tetragonal Al2NP (P-4m2) was studied in r2SCAN+D3(BJ), where its lowest optical phonon at the zone centre (negative if imaginary) equals 124.0 cm⁻¹, its mean electronic relative permittivity equals 6.622, its long-wavelength refractive index (mean over directions) equals 2.573 and its birefringence (extraordinary less ordinary index) equals 0.089.
Bi3SbS4Br4 (P1) (+2.4% biaxial strain in the (100) plane) was studied in rVV10, where its lowest optical phonon at the zone centre (negative if imaginary) equals 30.31 cm⁻¹.